First-principles data

Br4K2Mo (#123) / r²SCAN+U / unit cell volume (Z = 1) 248.0 Å³
AgAuCl4 (#14) / rev-vdW-DF2 / volume of the unit cell 298.6 Å³ / number of formula units Z 2
SbSe (#12) / r²SCAN+rVV10 / cell volume (8 atoms) 236.3 Å³ / volume per atom 29.54 Å³
CSc2 (#164) / DFT (LDA) / cell volume 51.00 Å³ / number of formula units Z 1 / volume per atom 17.00 Å³
ordered NiAs0.5Sb0.5 (#8) / PET-OMat-S (machine-learned potential) / unit cell volume (24 atoms) 383.7 Å³ / volume per atom 15.99 Å³
CsKPt3Se4 (#42) / WC / cell volume 1002 Å³ / number of formula units Z 4 / volume per atom 27.82 Å³
CdHg3Te7Zn3 (#160) / Stillinger-Weber (force field) / cell volume (hexagonal axes) 1314 Å³ / number of atoms in the cell 42 / volume per atom 31.30 Å³
Al3MoRu4 (#123) / DFT-r2SCAN / unit cell volume 109.1 Å³ / number of formula units Z 1 / volume per atom 13.64 Å³